DFT results

[r²SCAN] NaTl-type ZnLi: density = 4.24 g/cm³, E_coh = 1.73 eV per atom, D(EF) = 0.293 per eV per atom
[r2SCAN+rVV10] Al3SbTe3 in Cm: density = 4.35 g/cm³, E_compound − E_competing phases = 125 meV atom⁻¹, E_coh = 3.40 eV per atom
[GGA-PBE] CrNa3O4 in Pmn2_1: density = 2.52 g/cm³, E_compound − E_competing phases = -36 meV atom⁻¹, E_coh = 4.34 eV per atom, D(EF) = 0.97 per eV per atom
[r²SCAN] Bi3RbO4F2 in Amm2: density = 7.28 g/cm³, E_compound − E_competing phases = 110 meV atom⁻¹, E_coh = 3.76 eV per atom
[r²SCAN] SrH2 in Fm-3m: density = 2.96 g/cm³, E_compound − E_competing phases = 28 meV atom⁻¹, E_coh = 2.79 eV per atom; vs lab value: SrH2 (Pnma): cohesive energy = 2.69 eV per atom; SrH2 (distorted PbCl2 type, Pnma): density = 3.27 g/cm³
[GGA-PBE] MoTcFeB2 in Cmmm: density = 8.76 g/cm³, E_compound − E_competing phases = 16 meV atom⁻¹, E_coh = 6.52 eV per atom, D(EF) = 0.65 per eV per atom
[r²SCAN] Cu3LiO4 in Pm-3n: density = 5.71 g/cm³, E_compound − E_competing phases = 43 meV atom⁻¹, E_coh = 4.06 eV per atom, D(EF) = 0.29 per eV per atom
[r²SCAN] CdPd5P in P4/mmm: density = 10.35 g/cm³, E_compound − E_competing phases = -32 meV atom⁻¹, E_coh = 4.06 eV per atom, D(EF) = 0.30 per eV per atom
[r²SCAN] FeCaSiN3 in Cc: density = 3.79 g/cm³, E_coh = 5.29 eV per atom
[r2SCAN+U] Fe4YBaO8 in P1: density = 4.91 g/cm³, E_compound − E_competing phases = 36 meV atom⁻¹
[r²SCAN] CaCO3 in Cmcm: density = 2.63 g/cm³, E_compound − E_competing phases = 26 meV atom⁻¹, E_coh = 6.05 eV per atom; vs lab value: CaCO3 (R-3c): cohesive energy = 2850 kJ/mol (standard enthalpy of atomization); CaCO3 (phase not stated): density = 2700 kg/m³ (biological mineral)
[GGA-PBE] Na3BO3 in Cmcm: density = 2.47 g/cm³, E_compound − E_competing phases = 40 meV atom⁻¹, E_coh = 4.62 eV per atom
[GGA-PBE] LiB in P6_3/mmc: density = 1.36 g/cm³, E_compound − E_competing phases = -1 meV atom⁻¹, E_coh = 4.09 eV per atom, D(EF) = 0.18 per eV per atom
[GGA-PBE] BiTeI in P3m1: density = 5.98 g/cm³, E_compound − E_competing phases = -28 meV atom⁻¹, E_coh = 2.46 eV per atom; vs lab value: density = 6.91 g/cm³ (experimental density)
[r2SCAN+U] AlFeBeO4 in Imma: density = 4.21 g/cm³, E_compound − E_competing phases = 138 meV atom⁻¹
[r2SCAN+rVV10] LiOH·H2O in C2/m: density = 1.59 g/cm³, E_compound − E_competing phases = -23 meV atom⁻¹, E_coh = 3.78 eV per atom; vs lab value: density = 1510 kg/m³ (monoclinic, 298 K)
[r²SCAN] Os2LaAs2 in I4/mmm: density = 11.47 g/cm³, E_compound − E_competing phases = 304 meV atom⁻¹, E_coh = 5.70 eV per atom, D(EF) = 0.50 per eV per atom
[optB86b-vdW] AgTlSe in P2_1/m: density = 8.28 g/cm³, E_compound − E_competing phases = 54 meV atom⁻¹; vs lab value: AgTlSe (TiNiSi type, Pnma): density = 8.93 g/cm³ (X-ray diffraction)
[r²SCAN] ZnRu2LiP2 in P4mm: density = 6.36 g/cm³, E_compound − E_competing phases = 32 meV atom⁻¹, E_coh = 4.34 eV per atom, D(EF) = 0.23 per eV per atom
[r2SCAN+U] CoSr3O5 in P-43m: density = 4.46 g/cm³, E_compound − E_competing phases = 99 meV atom⁻¹
[r²SCAN] ScLiO2 in I4_1/amd: density = 3.44 g/cm³, E_compound − E_competing phases = -67 meV atom⁻¹, E_coh = 6.07 eV per atom
[r²SCAN] Ni3Pt3Ge2Si in P-62m: density = 13.03 g/cm³, E_compound − E_competing phases = 14 meV atom⁻¹, E_coh = 5.28 eV per atom, D(EF) = 0.26 per eV per atom
[r²SCAN] Na3Ni2(SO4)2F3 in Fmm2: density = 3.34 g/cm³, E_compound − E_competing phases = 12 meV atom⁻¹, E_coh = 4.38 eV per atom
[r²SCAN] Be2PdLi in Fm-3m: density = 5.09 g/cm³, D(EF) = 0.298 per eV per atom
[r2SCAN+U] alpha-VO5S in P4/n: density = 3.50 g/cm³, E_compound − E_competing phases = 19 meV atom⁻¹; vs lab value: density = 3.36 g/cm³ (α, powder, X-ray density)
[GGA-PBE] Hf3Mn2O8 in C2/m: density = 7.17 g/cm³, E_compound − E_competing phases = 142 meV atom⁻¹, E_coh = 6.69 eV per atom
[r2SCAN+rVV10] TiLi2Cl6 in P-31m: density = 2.54 g/cm³, E_compound − E_competing phases = 39 meV atom⁻¹, E_coh = 3.74 eV per atom
[r2SCAN+rVV10] InCd2AgSe4 in P-42c: density = 5.66 g/cm³, E_compound − E_competing phases = 6 meV atom⁻¹, E_coh = 3.02 eV per atom
[r2SCAN+rVV10] Nd3AgSiS7 in P63: density = 5.02 g/cm³, E_compound − E_competing phases = -38 meV atom⁻¹
[GGA-PBE] FeMnGe in P-3m1: density = 8.27 g/cm³, E_compound − E_competing phases = 24 meV atom⁻¹, E_coh = 4.27 eV per atom, D(EF) = 0.72 per eV per atom
[r²SCAN] InNa2SbS4 in C2: density = 3.79 g/cm³, E_compound − E_competing phases = 72 meV atom⁻¹
[r²SCAN] Ce2SbN in R-3m: density = 7.32 g/cm³, E_compound − E_competing phases = 294 meV atom⁻¹, E_coh = 5.08 eV per atom, D(EF) = 0.72 per eV per atom